Simulation summary

Mg2Zr3O8 (C2/m) / DFT-LDA / conventional cell volume (26 atoms) 327.5 Å³
monoclinic As2 Fe2 O7 (C2/m, no. 12) / PET-OMat-S (machine-learned potential) (remark: doubtful: it relaxed to a cell whose proportions differ from the given one's by over 8%) / conventional cell volume (Z = 2) 281.8 Å³
orthorhombic Al1 N4 W3 (Fmm2, no. 42) / SevenNet-l3i5 (machine-learned potential) / conventional cell volume 649.1 Å³ / number of formula units Z 8
monoclinic Cd1 N3 Ta1 Zn1 (Cm, no. 8) / SevenNet-0+D3(BJ) (machine-learned potential) / conventional cell volume 674.4 Å³ / number of formula units Z 8 / volume per atom 14.05 Å³
CaTaNbIr3 (I4/mmm) / PET-OMat-S (machine-learned potential) / conventional cell volume (24 atoms) 420.1 Å³
Ge3SiC2 (Imm2) / GGA-PBEsol / conventional cell volume (12 atoms) 184.8 Å³
rhombohedral F6 Os1 Rb1 (R-3m, no. 166) / r2SCAN meta-GGA / conventional cell volume (hexagonal axes) 395.0 Å³ / number of formula units Z 3 / volume per atom 16.46 Å³
monoclinic Ba2 Ga3 In1 (Cm, no. 8) / r2SCAN meta-GGA / conventional cell volume 331.1 Å³ / number of formula units Z 2 / volume per atom 27.59 Å³